{"compound": "Pd5Au2Cu", "space_group": "I4/mmm, tetragonal", "method": "EAM (force field)", "unit cell volume (16 atoms) [Å³]": 239.4}
{"compound": "SnPtS2Se2", "space_group": "Pm, monoclinic", "method": "MACE-MPA-0+D3(BJ) (machine-learned potential)", "remark": "doubtful: it relaxed to a cell whose proportions differ from the given one's by over 8%", "unit cell volume [Å³]": 268.1, "number of atoms in the cell": 12, "volume per atom [Å³]": 22.34}
{"compound": "ScCuSi", "space_group": "P6_3/mmc, hexagonal", "method": "r²SCAN", "unit cell volume [Å³]": 95.69, "number of formula units Z": 2}
{"compound": "ScFeO3", "space_group": "R-3c, rhombohedral", "method": "GGA-PBEsol", "remark": "doubtful", "unit cell volume (hexagonal axes) [Å³]": 279.0, "number of formula units Z": 6, "volume per atom [Å³]": 9.299}
{"compound": "indium zinc sulfide", "space_group": "R3m, rhombohedral", "method": "r2SCAN+rVV10", "unit cell volume (hexagonal axes, 42 atoms) [Å³]": 953.4}
{"compound": "Na3AgS2", "space_group": "Ibam, orthorhombic", "method": "GGA-PBE", "unit cell volume [Å³]": 570.0, "number of formula units Z": 4}
{"compound": "PaV44", "space_group": "I4/mmm, tetragonal", "method": "r²SCAN", "unit cell volume (Z = 2) [Å³]": 1210}
{"compound": "Kr", "space_group": "Im-3m", "method": "r2SCAN+D3(BJ)", "unit cell volume (2 atoms) [Å³]": 94.98}
{"compound": "CuPbP2", "space_group": "I-42d", "method": "GGA-PBE", "unit cell volume (16 atoms) [Å³]": 367.2, "volume per atom [Å³]": 22.95}
{"compound": "zinc blende cadmium(II) telluride", "method": "r2SCAN+rVV10", "unit cell volume (Z = 4) [Å³]": 277.2}
{"compound": "silicon(IV) oxide", "space_group": "P6_322, hexagonal", "method": "GGA-PBEsol", "unit cell volume [Å³]": 191.5, "number of formula units Z": 4}
{"compound": "Cs3Ni2Se4", "space_group": "P-1", "method": "r²SCAN", "unit cell volume [Å³]": 1230, "number of formula units Z": 4}